When orthorhombic Ni4GeSi3 in Amm2, orthorhombic is calculated with DFT (r2SCAN), the conventional cell volume is 188.4 Å³ and the number of formula units Z is 2.

When SiGe5Sb8 in Pm is calculated with PET-MAD-S 1.6 (machine-learned potential), the conventional cell volume is 442.6 Å³ and the number of formula units Z is 1.

When TlSe-type TlInS2 is calculated with r2SCANh, the conventional cell volume (16 atoms) is 417.0 Å³.

When tetragonal Li2YAsO in P4/mmm, tetragonal is calculated with DFT (r2SCAN), the conventional cell volume is 76.35 Å³ and the number of formula units Z is 1.

We ran DFT (PBEsol) on orthorhombic Ga3Al4N3As4 in Imm2, orthorhombic and found that its conventional cell volume (Z = 2) is 472.3 Å³.

When Na3YMn2O6 in P-1 is calculated with r2SCAN+U+rVV10, the conventional cell volume (Z = 1) is 140.5 Å³.

We ran r2SCANh on Zn16Al16O15N16Se in Cm and found that its conventional cell volume is 1436 Å³ and its number of formula units Z is 2.

We ran PET-OMat-S (machine-learned potential) on trigonal Al4N2AsSb in P3m1, trigonal and found that its conventional cell volume (8 atoms) is 129.2 Å³.

When ZnCdSi2As4 in I-4 is calculated with DFT (r2SCAN), the conventional cell volume is 363.3 Å³, the number of formula units Z is 2 and the volume per atom is 22.71 Å³.

We ran DFT (r2SCAN) on cubic NbPt3 in Pm-3m, cubic and found that its conventional cell volume (4 atoms) is 62.80 Å³.

When monoclinic ordered ReS0.75Se0.75Te0.5 in Pm, monoclinic is calculated with PBE+D3(BJ), the conventional cell volume (12 atoms) is 235.6 Å³ and the volume per atom is 19.63 Å³.

We ran r2SCAN+U on rhombohedral CoNpF6 in R-3m, rhombohedral and found that its conventional cell volume (hexagonal axes) is 445.0 Å³ and its number of atoms in the cell is 24.

When ScHfIr2 in C2/m is calculated with hybrid DFT (HSE06), the conventional cell volume (8 atoms) is 135.6 Å³.

When cubic ScNiCu4 in F-43m, cubic is calculated with DFT (r2SCAN), the conventional cell volume (Z = 4) is 309.6 Å³.

We ran DFT (r2SCAN) on orthorhombic B5N3P2 in Imm2, orthorhombic and found that its conventional cell volume (20 atoms) is 160.5 Å³.

When rhombohedral CrPu(BO3)2 in R-3, rhombohedral is calculated with r2SCAN+U, the conventional cell volume (hexagonal axes) is 323.1 Å³, the number of formula units Z is 3 and the volume per atom is 10.77 Å³.